Computed values

We ran PBE0 on Ti on Hf's site next to a vacancy of Hf in monoclinic HfO2 [P21/c] (remark: the host may rearrange around Ti_Hf–v_Hf(-2); Ti_Hf–v_Hf can rearrange into a lower defect; the host may rearrange around v_Hf(-2)) and found that its pair binding energy (positive = bound) for (Ti<sub>Hf</sub>–v<sub>Hf</sub>)<sup>2-</sup> from Ti<sub>Hf</sub><sup>0</sup> + v<sub>Hf</sub><sup>2-</sup> is 0.63 eV.